compound  symmetry  functional  volume of the conventional unit cell [Å³]  number of formula units Z
Ti2WRu5B2  P4/mbm  r2SCAN  256.8  2